Simulation summary

formula; symmetry; method; GH [GPa]; E_Hill [GPa]; largest normal-mode wavenumber at the simulation cell's Brillouin-zone center [cm⁻¹]; mixing energy relative to CdIn2SnAs4 and CdGa2SnAs4 in the I-42m structure [meV atom⁻¹]; Poisson's ratio (Voigt–Reuss–Hill average); aggregate compressional wave velocity VP [km s⁻¹]
tetragonal CdInGaSnAs4; #82; PBEsol; 28.13; 72.68; 241.7; -2.616; 0.292; 4.138